DFT results

SevenNet-l3i5 (machine-learned potential) gives monoclinic K4NiPtSe4 [Cm] a Voigt–Reuss–Hill shear modulus of 10.36 GPa, an isotropic Young's modulus in the Voigt–Reuss–Hill (VRH) scheme of 27.62 GPa, a Hill-averaged Poisson ratio of 0.333, a longitudinal wave velocity of the polycrystalline aggregate of 3.105 km/s, a S-wave velocity of the polycrystalline material of 1.553 km/s and an elastic-constant Debye temperature T_D of 170.7 K.
PET-OMAD-S (machine-learned potential) gives orthorhombic Ta3W5 [Pmm2] a Voigt–Reuss–Hill shear modulus of 104.0 GPa, an isotropic Young's modulus in the Voigt–Reuss–Hill (VRH) scheme of 275.0 GPa, a Hill-averaged Poisson ratio of 0.322, a longitudinal wave velocity of the polycrystalline aggregate of 4.658 km/s, a S-wave velocity of the polycrystalline material of 2.387 km/s and an elastic-constant Debye temperature T_D of 311.9 K.